At the r2SCAN+rVV10 shifted to the HSE06 gap level, C14H18N2O (space group P-1) shows a refractive index n at 44° from [100] (λ = 589 nm) of 1.56, an index of refraction at 589 nm for light polarized 28° from the c-axis of 1.78 and an index of refraction at 29° to the b-axis for a wavelength of 589 nm of 2.15.
At the r2SCAN+rVV10 shifted to the HSE06 gap level, C11H10N2O6 (space group No. 2) shows an index of refraction at 589 nm for light polarized 41° from the c-axis of 1.66, a refractive index n at 54° from [100] (λ = 589 nm) of 1.86 and an index of refraction at 45° to the b-axis for a wavelength of 589 nm of 1.92.
According to r2SCAN+U shifted to the HSE06 gap, CrAgF4 (space group No. 53) has an index of refraction along a at a wavelength of 589 nm of 1.63, a refractive index for 589 nm light polarised parallel to the b-axis of 1.71 and a refractive index along the c axis at 589 nm of 1.67.
According to r2SCAN+rVV10 shifted to the HSE06 gap, PtK2ICl3 (space group No. 38) has an index of refraction along a at a wavelength of 589 nm of 1.74, a refractive index for 589 nm light polarised parallel to the b-axis of 1.94 and a refractive index along the c axis at 589 nm of 2.03.
According to r2SCAN shifted to the HSE06 gap, Dy2TbLi3Se6 (space group No. 12) has a RI (λ = 589 nm, ⊥ ab plane) of 2.54, an index of refraction along a at a wavelength of 589 nm of 2.70 and a refractive index for 589 nm light polarised parallel to the b-axis of 2.70.
According to r2SCAN+U+rVV10 shifted to the HSE06 gap, CsGeVCl6 (space group No. 149) has a refractive index perpendicular to the c axis at 589 nm of 1.76 and a refractive index along the c axis at 589 nm of 1.81.
At the r2SCAN+rVV10 shifted to the HSE06 gap level, Sn4TeSe3 (space group Pm) shows an index of refraction at 589 nm for light polarized 11° from the c-axis of 4.78, a refractive index for 589 nm light polarised parallel to the b-axis of 5.46 and a refractive index n at 10° from [100] (λ = 589 nm) of 5.55.
According to r2SCAN+U shifted to the HSE06 gap, UBaCsO4 (space group No. 107) has a refractive index perpendicular to the c axis at 589 nm of 1.93 and a refractive index along the c axis at 589 nm of 2.03.
According to r2SCAN+U shifted to the HSE06 gap, Ti2MnBa3O9 (space group No. 164) has a refractive index perpendicular to the c axis at 589 nm of 2.52 and a refractive index along the c axis at 589 nm of 2.53.
According to r2SCAN shifted to the HSE06 gap, La2O5Se (space group No. 7) has an index of refraction for 589 nm light polarized perpendicular to the bc-plane of 1.91, a refractive index for 589 nm light polarised parallel to the b-axis of 1.95 and a refractive index along the c axis at 589 nm of 1.96.
According to r2SCAN shifted to the HSE06 gap, HfHo3Na3S8 (space group No. 166) has a refractive index perpendicular to the c axis at 589 nm of 2.46 and a refractive index along the c axis at 589 nm of 2.25.
At the r2SCAN shifted to the HSE06 gap level, weberite Cd2Sb2O7 shows an index of refraction along a at a wavelength of 589 nm of 2.03, a refractive index for 589 nm light polarised parallel to the b-axis of 2.02 and a refractive index along the c axis at 589 nm of 2.00.